First-principles data

1. BiSe2 (C2/m): r²SCAN+rVV10 44 component of the elastic stiffness tensor in Voigt notation 7.8 GPa, 55 component of the elastic stiffness tensor in Voigt notation 15.1 GPa, 66 component of the elastic stiffness tensor in Voigt notation 8.2 GPa, 15 component of the elastic stiffness tensor in Voigt notation 10.8 GPa, 25 component of the elastic stiffness tensor in Voigt notation 2.5 GPa, 35 component of the elastic stiffness tensor in Voigt notation 7.2 GPa
2. MgScY (Cmcm, No. 63): r²SCAN 44 component of the elastic stiffness tensor in Voigt notation 4.9 GPa, 55 component of the elastic stiffness tensor in Voigt notation 40.2 GPa, 66 component of the elastic stiffness tensor in Voigt notation 40.7 GPa
3. Ag3(NO3)2(N3) (Cmc21): r²SCAN 44 component of the elastic stiffness tensor in Voigt notation 13.4 GPa, 55 component of the elastic stiffness tensor in Voigt notation 3.7 GPa, 66 component of the elastic stiffness tensor in Voigt notation 3.5 GPa
4. SnAgLa3S7 (P63, No. 173): r²SCAN 11 component of the elastic stiffness tensor in Voigt notation 103 GPa, 12 component of the elastic stiffness tensor in Voigt notation 33.7 GPa, 13 component of the elastic stiffness tensor in Voigt notation 48.5 GPa, 33 component of the elastic stiffness tensor in Voigt notation 80.5 GPa, 44 component of the elastic stiffness tensor in Voigt notation 33.6 GPa
5. La2RuZn (P21/m): r²SCAN (remark: elastically unstable) 11 component of the elastic stiffness tensor in Voigt notation 63.8 GPa, 12 component of the elastic stiffness tensor in Voigt notation 42.8 GPa, 13 component of the elastic stiffness tensor in Voigt notation 37.4 GPa, 22 component of the elastic stiffness tensor in Voigt notation 80.1 GPa, 23 component of the elastic stiffness tensor in Voigt notation 54.5 GPa, 33 component of the elastic stiffness tensor in Voigt notation 78.5 GPa
6. C6H10CoN2O8 (C2/c, No. 15): r²SCAN+U+rVV10 46 component of the elastic stiffness tensor in Voigt notation 3.1 GPa
7. Zn2Fe6CN (C2/m, No. 12): r²SCAN 11 component of the elastic stiffness tensor in Voigt notation 253 GPa, 12 component of the elastic stiffness tensor in Voigt notation 121 GPa, 13 component of the elastic stiffness tensor in Voigt notation 94.2 GPa, 22 component of the elastic stiffness tensor in Voigt notation 298 GPa, 23 component of the elastic stiffness tensor in Voigt notation 97.8 GPa, 33 component of the elastic stiffness tensor in Voigt notation 311 GPa
8. NbZrO4 (I41md, No. 109): PBEsol+U 11 component of the elastic stiffness tensor in Voigt notation 435 GPa, 12 component of the elastic stiffness tensor in Voigt notation 32.5 GPa, 13 component of the elastic stiffness tensor in Voigt notation 178 GPa, 33 component of the elastic stiffness tensor in Voigt notation 362 GPa, 44 component of the elastic stiffness tensor in Voigt notation 82.7 GPa, 66 component of the elastic stiffness tensor in Voigt notation 36.2 GPa
9. Nb3Se5 (P1, No. 1): r²SCAN 11 component of the elastic stiffness tensor in Voigt notation 173 GPa, 12 component of the elastic stiffness tensor in Voigt notation 41.2 GPa, 13 component of the elastic stiffness tensor in Voigt notation 45.4 GPa, 22 component of the elastic stiffness tensor in Voigt notation 121 GPa, 23 component of the elastic stiffness tensor in Voigt notation 39.6 GPa, 33 component of the elastic stiffness tensor in Voigt notation 156 GPa
10. InNbO4 (C2/m): r²SCAN 44 component of the elastic stiffness tensor in Voigt notation 26.1 GPa, 55 component of the elastic stiffness tensor in Voigt notation 32.6 GPa, 66 component of the elastic stiffness tensor in Voigt notation 43.0 GPa, 15 component of the elastic stiffness tensor in Voigt notation -1.5 GPa, 25 component of the elastic stiffness tensor in Voigt notation -0.7 GPa, 35 component of the elastic stiffness tensor in Voigt notation 12.5 GPa
11. BaPd2In5 (Immm): r²SCAN 44 component of the elastic stiffness tensor in Voigt notation 29.1 GPa, 55 component of the elastic stiffness tensor in Voigt notation 29.5 GPa, 66 component of the elastic stiffness tensor in Voigt notation 40.4 GPa
12. C22H28F2O9 (C2, No. 5): r²SCAN+rVV10 46 component of the elastic stiffness tensor in Voigt notation 0.3 GPa
13. Cu6Ba2P3 (P-62m, No. 189): r²SCAN 11 component of the elastic stiffness tensor in Voigt notation 67.8 GPa, 12 component of the elastic stiffness tensor in Voigt notation 42.0 GPa, 13 component of the elastic stiffness tensor in Voigt notation 19.0 GPa, 33 component of the elastic stiffness tensor in Voigt notation 164 GPa, 44 component of the elastic stiffness tensor in Voigt notation 25.8 GPa
14. ordered W0.5Mo0.5 (P-1, No. 2): r²SCAN 45 component of the elastic stiffness tensor in Voigt notation -16.6 GPa, 46 component of the elastic stiffness tensor in Voigt notation -0.2 GPa, 56 component of the elastic stiffness tensor in Voigt notation 0.1 GPa
15. Ca3PbF2 (Cmcm): r²SCAN 44 component of the elastic stiffness tensor in Voigt notation 29.7 GPa, 55 component of the elastic stiffness tensor in Voigt notation 36.9 GPa, 66 component of the elastic stiffness tensor in Voigt notation 24.3 GPa
16. Sr2Ca2As2O (I4/mmm): r²SCAN+rVV10 11 component of the elastic stiffness tensor in Voigt notation 129 GPa, 12 component of the elastic stiffness tensor in Voigt notation 30.2 GPa, 13 component of the elastic stiffness tensor in Voigt notation 25.5 GPa, 33 component of the elastic stiffness tensor in Voigt notation 113 GPa, 44 component of the elastic stiffness tensor in Voigt notation 36.9 GPa, 66 component of the elastic stiffness tensor in Voigt notation 52.2 GPa